Computed values

[r2SCAN] Ba2Cu3VS6 (C2/c), (001) surface, ending in Cu over S: specific surface energy = 0.5 J m⁻²
[r2SCAN] Hf2O10P2 (Cmce), (100) facet: specific surface energy = 0.7 J m⁻²
[vdW-DF3-opt2] AuPdZr4 (P4/mmm), (110) facet, film 9.3 angstroms in thickness (remark: doubtful: it includes the strain energy of another functional's geometry): specific surface energy = 1.9 J m⁻²
[r²SCAN+U] NiO6SnTe (P-31c), (0001) facet, terminated by a half layer of NiTe, with 3 O beneath: specific surface energy = 1.9 J m⁻²
[r2SCAN] rock salt scandium arsenide, (100) facet: specific surface energy = 0.7 J m⁻²
[MS0] Ti2Pd2Sn (R-3m), (10-11) surface, 7.4 Å film (remark: doubtful: it includes the strain energy of another functional's geometry): specific surface energy = 1.8 J m⁻²
[r2SCAN] germanium monoxide (GeO) (R3), (2-1-13) facet: specific surface energy = 0.3 J m⁻²
[r²SCAN+rVV10] Bi2Li2Na2Sr (R-3m), (0001) facet: specific surface energy = 0.3 J m⁻²
[r2SCAN] FePdSb6 (C2/m), (10-1) facet, nonmagnetic calculation: specific surface energy = 0.9 J m⁻²
[SCAN] MgHgZnS3 (Imm2), (100) surface, 7.9 Å film (remark: doubtful: it includes the strain energy of another functional's geometry): specific surface energy = 0.5 J m⁻²
[r²SCAN+rVV10] I10IrY6 (P-1), (011) facet, I-terminated, with I (out of YI), I, Y (out of YI), Y and Y beneath: specific surface energy = 0.2 J m⁻²
[LDA] CaGa2N4Si (I-42m), (100) facet, film 12.3 angstroms in thickness (remark: doubtful: it includes the strain energy of another functional's geometry): specific surface energy = 2.6 J m⁻²
[r²SCAN+rVV10] Pb2Pd3Sb (Cmc21), (100) facet: specific surface energy = 1.0 J m⁻²
[r²SCAN+rVV10] CGa2Ta2 (P63/mmc), (10-11) facet: specific surface energy = 2.2 J m⁻²
[r2SCAN] Fe2Pt3 (Fdd2), (100) surface: specific surface energy = 1.7 J m⁻²
[EAM (force field)] AlFe2Mo (Fm-3m), (110) facet, film 8.2 angstroms in thickness (remark: not the ground state): specific surface energy = 1.6 J m⁻²